DFT results

With GGA-PBEsol, we obtain for Ni8Al (I4/mmm) a K0 of 219 GPa.
With HISS, we obtain for NiPt5Fe2 (I4/mmm) (-2.4% (001) biaxial strain) a theoretical band gap Eg of 0.00 eV.
Calculations on Mg3Sr (Fm-3m) with GGA-PBEsol yield an arithmetic mean of the Voigt and Reuss shear moduli of 14.67 GPa, a Hill-averaged Young's modulus of 37.53 GPa, an elastic stiffness coefficient c11 of 38.91 GPa, an elastic stiffness coefficient c12 of 23.02 GPa, an elastic stiffness coefficient c44 of 22.09 GPa and a ν_VRH of 0.279.
With r²SCAN+SOC, we obtain for RbNaZnS2 (C2/c) a me* of 0.28 m₀.
Calculations on Ba2VF6 (P21/c) with r²SCAN+U yield a density of 4.74 g/cm3 and a decomposition energy (negative if stable) of 37 meV atom⁻¹.
With r²SCAN with HSE06 band edges, we obtain for InP3 in contact with Ga2AsSb(001) (remark: this method failed its lab check) an Ec − EF at the interface of 0.26 eV and an EF − Ev at the interface of 0.15 eV.
With r²SCAN, we obtain for RhSi in contact with InP(001) an interfacial energy of 1.23 J m⁻².
With r²SCAN+rVV10, we obtain for Tl3AsSe3 (R3m) a phonon free energy Fph(50 K) of 13 meV atom⁻¹, a phonon free energy Fph(100 K) of 2 meV atom⁻¹, a phonon free energy Fph(200 K) of -37 meV atom⁻¹, a phonon free energy Fph(298 K) of -87 meV atom⁻¹, a phonon free energy Fph(600 K) of -284 meV atom⁻¹ and a phonon free energy Fph(1000 K) of -606 meV atom⁻¹.
With PET-OMat-S (machine-learned potential), we obtain for VWAgPt (Pmmm) an average volume per atom of 15.4 Å^3/atom.
Calculations on EuNpO3 (Pnma) with r²SCAN+U yield a Eu spin moment magnitude (with SOC) of 6.59 μ_B, a Np spin moment magnitude (with SOC) of 2.59 μ_B and a net spin magnetic moment including spin–orbit interaction of 9.84 μB per formula unit.
With r²SCAN+rVV10, we obtain for Cs2YbIBrCl2 (I4mm) a formation energy of -2.28 eV atom⁻¹.
With AM05, we obtain for Na2CO3 (P6_3/mcm) a theoretical minimum direct band gap of 4.727 eV.
Calculations on SrCa5Ni3Si9 (Amm2) with GGA-PBEsol yield a formation energy of -0.52 eV atom⁻¹.
With r²SCAN+rVV10 shifted to the HSE06 gap, we obtain for Rb2TcBr4Cl2 (I4/mmm) an index of refraction at 589 nm for light polarized perpendicular to the c-axis of 2.19 and a real part of the refractive index for E ∥ c at 589 nm of 2.04.
With r²SCAN, we obtain for Mg4Au3In (P4/mmm) a density of 9.026 g/cm3, an average distance from each atom to its closest neighbor of 2.851 Å, a unit-cell edge length a of 4.608 Å, a lattice parameter c of 6.957 Å and a mean first-shell distance at the Au site of 2.957 Å.
With r²SCAN, we obtain for AlPaGeO6 (P-31c) a zz component of the Al electric-field-gradient tensor in its principal axis system of 0.38 ×10²¹ V/m², an asymmetry parameter of the electric field gradient at Al of 0.00, an unsigned quadrupole coupling constant (QCC) of Al of 1.35 MHz, a highest nuclear quadrupole resonance frequency of aluminum of 0.406 MHz, a zz component of the Pa electric-field-gradient tensor in its principal axis system of -36.7 ×10²¹ V/m² and an asymmetry parameter of the electric field gradient at Pa of 0.00.
Calculations on Ti3Te4Se2 (P3m1) with r²SCAN+rVV10 yield a DOS at EF of 0.34 per eV per atom.
Calculations on ordered Ba0.5Sr0.25Ca0.25 (F-43m) with r²SCAN yield a d ln M/d ln V of 0.43 and an inverse volume compressibility of 11.1 GPa.
With r²SCAN, we obtain for B in an interstitial position in La2MgNbO6 (P2_1/c) a change in total magnetization of the cell upon insertion of one B atom of -3 μ_B.
Calculations on an Au substitutional on Mg (4-fold site) in Mg6YAg4 (P-6m2) (site fraction 1/18) with r²SCAN yield a unit-cell edge length a of 8.547 Å, a lattice parameter c of 3.657 Å, an average bond length at the dopant site (4 nearest neighbors) of 2.815 Å and a lattice volume change on a per-atom basis of -0.964 %.
With rVV10, we obtain for a 2D sheet of TaTe2 (P-6m2) (1-layer-thick film) an average DOS within approximately ±0.2 eV of the Fermi level of 0.983 states/eV per atom.
With r²SCAN+rVV10, we obtain for defect chalcopyrite HgGa2Te4 (300 K) a median phonon mean free path for heat conduction of 76 nm, a median heat-carrier speed of 1.5 km s⁻¹ and a median relaxation time of heat-carrying phonons of 40 ps.
Calculations on TiNbSnN (P-6m2) with r²SCAN yield a nearest-neighbour bond length d(Ti–N) of 2.08 Å, a nearest-neighbour bond length d(Nb–N) of 2.21 Å, a nearest-neighbour bond length d(Ti–Sn) of 2.95 Å and a nearest-neighbour bond length d(Nb–Sn) of 2.96 Å.
Calculations on mobile electrons in ordered SnSe0.25S0.75 (Pm) with HSE06 + spin-orbit coupling yield a (PF/τ)_max (300 K, abs(S) ≥ 100 μV/K) of 4.4 ×10¹⁰ W/(m K² s) and a (PF/τ)_max (600 K, abs(S) ≥ 100 μV/K) of 36 ×10¹⁰ W/(m K² s).